| Crystal | Space group | System | Method | Remark | Result |
|---|---|---|---|---|---|
| K3Ba2CeO6 | No. 12 | - | r²SCAN | - | unscreened plasma frequency 0.69 eV; √⟨v_F²⟩ 0.61 ×10⁵ m/s; product of resistivity and mean free path 69.9 ×10⁻¹⁶ Ω m²; ωp,min 0.38 eV; highest plasma frequency ωp in any direction 0.95 eV; best-axis ρλ 40.2 ×10⁻¹⁶ Ω m² |
| BaTbPuO6 | No. 163 | - | r²SCAN | - | size of the spin moment μS per plutonium atom with spin-orbit interaction, neglecting 4f moments 1.08 Bohr magnetons; total spin magnetization (SOC included, 4f moments excluded) 0.95 μB per formula unit |
| La2CuAu | No. 38 | - | r²SCAN | - | elastic modulus c44 3.5 GPa; elastic modulus c55 24.8 GPa; elastic modulus c66 24.4 GPa |
| AsP2O7 | P1 | - | r²SCAN | signs depend on the cell's orientation | SHG coefficient d13 -4.19 pm/V; SHG coefficient d11 -2.05 pm/V; SHG coefficient d31 1.60 pm/V; SHG coefficient d12 -1.12 pm/V; SHG coefficient d23 -1.07 pm/V; SHG coefficient d16 -0.81 pm/V |
| CoNiIr | No. 12 | - | r²SCAN | - | Co 3d orbital occupancy per atom 7.7; Co 3d-band center vs. EF (occupied states) -2.90 eV; Ni 3d orbital occupancy per atom 8.8; Ni 3d-band center vs. EF (occupied states) -2.21 eV; Ir 5d orbital occupancy per atom 8.0; Ir 5d-band center vs. EF (occupied states) -3.51 eV |
| C5H12N8O8 | No. 82 | - | r2SCAN+rVV10 | - | B/G 1.80; compressional wave velocity 4.31 km s⁻¹; shear sound velocity 2.43 km s⁻¹; mean sound velocity vm 2.71 km s⁻¹; Debye temperature (ΘD) 398 K; κL,min 1.2 W/(m K) |
| SrAg2GeS2Se2 | P1 | -1% biaxial strain in the (010) plane | evGW@r2SCAN | - | calculated energy gap 1.32 eV |
| La2Ga2AlAs5 | No. 119 | - | LDA | - | density of states N(E) averaged over approximately EF ± 0.2 eV 0.151 states/eV per atom |
| Sr6TiO8 | No. 225 | - | HSE06 | - | calculated minimum direct energy gap 4.77 eV; calculated SOC-corrected band gap 4.75 eV |
| Ni2MnAl | No. 225 | - | r²SCAN | - | reflectance dip wavelength 400 nm; R at the reflectance dip 33 % |
| Ti4NbIn3 | I4/mmm | - | r²SCAN | - | ρ_calc 7.08 g/cc; energy above the convex hull of competing phases 6 meV per atom; energy of cohesion 4.28 eV/atom; DOS at the Fermi level 0.48 per eV per atom |
| Ta5Co | No. 65 | - | MACE-MPA-0 (machine-learned potential) | - | wavenumber of the lowest-lying optical phonon at the Brillouin zone centre (negative if imaginary) 77.81 1/cm |
| BaSrCa2Se4 | P2/m | - | r2SCAN+rVV10 | - | electric field gradient Vzz at Ba -2.60 ×10²¹ V/m²; barium electric field gradient (EFG) asymmetry parameter 0.60; Ba NQCC (absolute value) 14.8 MHz; highest nuclear quadrupole resonance frequency of barium 7.84 MHz; electric field gradient Vzz at Sr -1.33 ×10²¹ V/m²; strontium electric field gradient (EFG) asymmetry parameter 0.41 |
| GePS | No. 52 | - | HSE06 | - | calculated minimum direct energy gap 2.67 eV; calculated SOC-corrected band gap 2.49 eV |
| KTiVCl6 | No. 15 | - | HSE06 | - | highest V on-site moment magnitude within atom-centered spheres 2.49 Bohr magnetons; highest Ti on-site moment magnitude within atom-centered spheres 0.84 Bohr magnetons |
| Y2C3N6 | C2/m | -4.5% biaxial strain in the (001) plane, other dimensions held | PBEsol | - | wavenumber of the lowest-lying optical phonon at the Brillouin zone centre (negative if imaginary) 116.6 1/cm |